Computed values

r²SCAN gives Rb3Sc3Po2Se4 in No. 12 a unit-cell volume (Z = 2) of 738.7 Å³ and a volume per atom of 30.78 Å³. r²SCAN predicts that Gd4Si2O7S3 in No. 141 has a volume of the conventional unit cell of 1917 Å³, a number of formula units Z of 8 and a volume per atom of 14.98 Å³.